DFT results

YRh3C [Pm-3m] | r2SCAN with spin–orbit coupling (remark: The undoped crystal's own electrons and holes change the coefficient by 10 μV/K or more up to 10²⁰ per cm³ at 300 K, up to 10²¹ at 600 K and up to 10²¹ at 900 K, and the second set's often at heavier doping and lower temperature too. Those values, of which some even have their sign reversed, hang on the overlap, and on giving electrons and holes the same relaxation time. r2SCAN can close a real gap. HSE06 gives these bands no gap) | thermopower S (undoped, T = 300 K) -10 μV K⁻¹ | thermopower S (undoped, T = 600 K) -12 μV K⁻¹ | thermopower S (undoped, T = 900 K) -5 μV K⁻¹
Ba2Pd4AuGe3 [P-4m2, tetragonal], Zn dopant on an Au site (Zn_Au), 1 in 4 | GGA-PBEsol | density of states N(E) averaged over approximately E_F ± 0.4 eV 0.534 states/eV per atom